Compound, Symmetry, System, Theory, Remark, Result
FeGa, P6/mmm, -, HISS, doubtful, single-crystal elastic constant C44 31.01 GPa; Poisson's ratio (Voigt–Reuss–Hill average) 0.240; isotropic aggregate V_P 5.127 km s⁻¹; aggregate shear-wave velocity V_S 2.997 km s⁻¹; Θ_D (elastic) 393.0 K
AlY3N, "Cmcm, orthorhombic", "(110) face, 13.6 Å thin film", r2SCAN, -, average distance from each atom to its closest neighbor 2.498 Å; slab thickness between the outermost nuclei 12.67 Å; shortest nearest-neighbor distance 2.196 Å
KFe2Se2, "I4/mmm, tetragonal", -, PBEsol, -, a 3.680 Å; lattice parameter c 14.65 Å; crystal density 5.166 g cm⁻³; average distance from each atom to its closest neighbor 2.619 Å; average distance between K and its 20 nearest neighbours 3.702 Å
Cd4ZrMg3, "P4/mmm, tetragonal", -, r2SCAN, -, formation energy per atom -0.12 eV atom⁻¹
Sc2MgS4 thiospinel, -, -, r2SCAN+rVV10, -, magnetization M 0.00 μB/atom
Ca3Ni6Si2, Im-3m, -, r2SCAN, -, number of electrons outside the atoms per formula unit 0.20
LuSc2F9, R-3, -, PBEsol, -, formation energy per atom -3.91 eV atom⁻¹
GaZnPS, "R3m, rhombohedral", -, r2SCAN+rVV10, no self-trapped carrier was found, hole self-trapping energy 0.00 eV